First-principles data

## AlI₈LiSi (space group #198)
r²SCAN results
volume of the conventional unit cell: 1944 Å³
number of formula units Z: 4

## V2CO (space group P63/mmc)
HISS results
volume of the conventional unit cell (Z = 2): 71.42 Å³

## ε-OTi
r²SCAN results
volume of the conventional unit cell: 61.86 Å³
number of formula units Z: 3

## AsB₂N (space group #187)
r²SCAN+rVV10 results
volume of the conventional unit cell (4 atoms): 53.97 Å³
volume per atom: 13.49 Å³

## Au₆Cu₂In (space group #71)
r²SCAN results
volume of the conventional unit cell: 300.6 Å³
number of formula units Z: 2

## CuIn₈Y₂ (space group #123)
r²SCAN results
volume of the conventional unit cell: 259.9 Å³
number of atoms in the cell: 11

## AlCu₂Ga₅Gd₂ (space group #38)
GGA-PBEsol results
volume of the conventional unit cell: 351.0 Å³
number of formula units Z: 2

## CaGa₂Si₂ (space group #164)
r²SCAN+rVV10 results
volume of the conventional unit cell (Z = 1): 103.5 Å³

## InGa3N4 (space group Cm)
GGA-PBEsol results
volume of the conventional unit cell: 197.9 Å³
number of formula units Z: 2

## WZr₃ (space group #223)
r²SCAN results
volume of the conventional unit cell (8 atoms): 165.3 Å³

## Ag₅Cl₂PS₄ (space group #38)
GGA-PBEsol results
volume of the conventional unit cell (24 atoms): 492.4 Å³

## In2Al4P3As3 (space group P3m1)
MACE-MPA-0 (machine-learned potential) results
volume of the conventional unit cell (12 atoms): 285.5 Å³

## Mo₂W (space group #123)
EAM (force field) results
volume of the conventional unit cell (6 atoms): 94.82 Å³

## cation-ordered rock-salt Li₃NbO₄
GGA-PBEsol results
volume of the conventional unit cell: 588.4 Å³
number of formula units Z: 8

## Pd₅V (space group #65)
HSE06 results
volume of the conventional unit cell: 178.7 Å³
number of atoms in the cell: 12
volume per atom: 14.89 Å³

## InPS2Se2 (space group P1)
PET-OMAD-S (machine-learned potential) results
volume of the conventional unit cell (Z = 1): 153.6 Å³

## HgLi₂SnTe₄ (space group #121)
PET-OMAD-S (machine-learned potential) results
volume of the conventional unit cell (16 atoms): 511.7 Å³
volume per atom: 31.98 Å³

## Ba₂N₂Zn (space group #139)
HSE06 results
volume of the conventional unit cell (10 atoms): 224.9 Å³

## Al₆NbW₂ (space group #21)
OFR2 results
volume of the conventional unit cell: 279.5 Å³
number of atoms in the cell: 18

## CCdSeSi (space group #156)
MACE-MPA-0 (machine-learned potential) results
volume of the conventional unit cell (4 atoms): 79.52 Å³

## FeLa₂O₄ (space group #64)
PBE+U results
volume of the conventional unit cell: 406.6 Å³
number of atoms in the cell: 28
volume per atom: 14.52 Å³

## Ge₃Pd₄Si (space group #6)
MACE-MPA-0 (machine-learned potential) results
volume of the conventional unit cell: 127.9 Å³
number of formula units Z: 1
volume per atom: 15.99 Å³

## Fe₂O₅Ti (space group #36)
r²SCAN+U results
volume of the conventional unit cell: 366.1 Å³
number of atoms in the cell: 32

## Ga₃Y (space group #221)
r²SCAN results
volume of the conventional unit cell (4 atoms): 76.60 Å³
volume per atom: 19.15 Å³